Calculated properties

We ran r2SCAN with HSE06 band edges on C_As in BeZnGe2As4 (space group I-4, tetragonal) (in the growth that favours it most) and found that its E_form (EF at midgap) is 1.98 eV.
We ran r2SCAN+rVV10 on a LiPd(10-10)/TbAs(100) stack and found that its minimum distance across the interface d_min is 2.42 Å.
We ran r2SCAN+U on Ti3O5 (space group Cc) and found that its largest local moment is 0.68 Bohr magnetons, its saturation magnetisation μ_0M_s is 0.00 T and its min(E_non-FM) − EFM is -5 meV per magnetic atom.
When KSr(CO3)F (space group P-6m2) is calculated with DFT-r2SCAN, the elastic stiffness constant C11 is 91.3 GPa, the elastic stiffness constant C12 is 41.5 GPa, the elastic stiffness constant C13 is 19.1 GPa, the elastic stiffness constant C33 is 109 GPa and the elastic stiffness constant C44 is 16.1 GPa.
When Co4NiPtGa6 (space group I4/mmm, tetragonal) (at 10 GPa) is calculated with HISS, the computed electronic band gap is 0.00 eV.
When C17H20F2N4O3S (space group P1, triclinic) is calculated with r2SCAN+rVV10, the shear modulus of elasticity is 7.3 GPa, the Young's modulus is 18.8 GPa, the Poisson ratio (ν) is 0.29, the mass density is 1.60 g/cm³, the hydrostatic bulk modulus is 13.0 GPa and the universal elastic anisotropy (AU) is 4.2.
We ran DFT-r2SCAN on LaRh2Sn (space group Pmmn, orthorhombic) and found that its ε2^inter(3 eV) is 13 and its ε2^inter(5 eV) is 7.4.
When Cl_O in B-Nb2O5 (site 8f at 0.11 0.45 0.97) is calculated with r2SCAN with HSE06 band edges (remark: further charges may be stable), the ZPL position for hole capture by a center of charge 0 is 3.51 eV, the reorganisation energy λ for hole capture by a centre of charge 0 is 0.58 eV, the average phonon energy for hole capture in charge state 0 is 81 meV, the Huang–Rhys factor (lower bound) for hole capture in the 0 charge state is 7.1, the classical hole capture barrier (q = 0) is 3.73 eV and the PL peak position for radiative hole capture by the 0 charge state is 2.93 eV.
We ran DFT-r2SCAN on Ca3Y3Pd4 (space group Amm2, orthorhombic) and found that its L* is 79, its color coordinate a* is -1, its b* value is 9 and its chroma (C*ab) is 9.
We ran DFT-r2SCAN on FrTl5F6 (space group C2/m) and found that its conduction-band effective mass 7° off the bc-plane normal is 0.42 m_e, its electron effective mass at 7° from the c axis is 1.1 m_e and its electron effective mass along [010] is 1.2 m_e.
We ran r2SCAN+rVV10 on MgGa2I8(100) surface (space group C2/m, monoclinic) and found that its γ_surf is 0.14 J/m^2.
We ran DFT-PBEsol on Pd5Sn (space group R32) and found that its second-order elastic constant C33 is 290.3 GPa, its second-order elastic constant C44 is 40.06 GPa, its direction-averaged Drude plasma frequency is 4.618 eV, its free-carrier plasma energy in the ab plane is 5.047 eV, its Drude plasma frequency for light polarized along c is 3.608 eV and its (ρλ)_avg over directions is 10.83 10⁻¹⁶ Ω m².
When Cd3S2Te (space group R3m, rhombohedral) is calculated with DFT (LDA) (remark: doubtful: it includes the strain energy of another functional's geometry), the E_f is -0.50 eV/atom.
In experiments on InP (F-43m), the density is 4.79 g/cm³ (theoretical density). In experiments on InP (sphalerite, F-43m), the cohesive energy is 157.4 kcal/mol (heat of atomization from formation and evaporation heats). We ran DFT-r2SCAN on wurtzite InP (space group P63mc) and found that its mass density is 4.70 g/cm³, its decomposition energy (negative if stable) is -277 meV per atom and its cohesion energy is 3.27 eV/atom.
When Ce2HfO6 (space group P-3m1, trigonal) (-2% uniaxial strain along [0001]) is calculated with LAK, the hole effective mass (harmonic mean over directions) is 1.876 m_e, the strain-induced change in total energy is 2.943 meV per atom and the σ (uniaxial, tension positive) is -3.419 GPa.
We ran DFT-r2SCAN on Cs3Re4O4(PO4)3 (space group P-43m, cubic) and found that its computed electronic band gap is 0.50 eV.
When N on S's site in Sr5SeS4 (space group C2/m) (site 4i at 0.2 0 0.3, in the growth that favours it most) is calculated with r2SCAN+rVV10 with HSE06 band edges (remark: further charges may be stable), the defect formation energy of the +2 charge state for EF at the valence band edge is 0.25 eV, the defect formation energy of the +1 charge state for EF at the valence band edge is 0.88 eV, the defect formation energy of the 0 charge state for EF at the valence band edge is 1.43 eV and the defect formation energy of the -1 charge state for EF at the valence band edge is 3.08 eV.
We ran DFT-r2SCAN on SrLa2CuO5 (space group C2/m) and found that its computed electronic band gap is 0.95 eV.
We ran DFT-PBEsol on HfZrN2O (space group I4mm, tetragonal) (at 6 GPa) and found that its minimum optical phonon frequency ω_min at the Γ point (imaginary modes negative) is 139.3 cm-1.
When TiZrSn2As2 (space group P4mm) (on the lattice of TiZrSn2Sb2) is calculated with DFT-r2SCAN, the density of states N(E) averaged over approximately EF ± 0.2 eV is 0.520 states/eV per atom.
We ran DFT-r2SCAN on ZrTiMnFe3 (space group R3m, rhombohedral) and found that its mass density is 6.98 g/cm³, its decomposition energy (negative if stable) is 7 meV per atom, its cohesion energy is 4.80 eV/atom and its N(EF) is 0.35 per eV per atom.
When Ag7Cu(P2O7)4 (space group C2, monoclinic) is calculated with DFT-r2SCAN, the mean atomic volume is 12.4 A^3/atom.
When LaTaN3 (space group Cm, monoclinic) is calculated with DFT-r2SCAN, the highest infrared-active longitudinal optical mode frequency is 869 cm-1.
We ran DFT-r2SCAN on MnAs4 (space group C2/m, monoclinic) and found that its largest sphere-integrated spin magnetisation is 3.71 Bohr magnetons.